DFT results

Gd₃YO₆ (R3̄) | HSE | HSE06 BTE mean free path Λ50 at 50% thermal conductivity accumulation at 300 K: 105.5 nm | Γ_4ph/Γ_total of heat-carrying modes (300 K, BTE, HSE06): 2.6 %